Computed values

r²SCAN with spin-orbit coupling in second variation gives Ni4Rh (I4/mmm) a r2SCAN m_orb at the site with the largest local moment of 0.055 μB.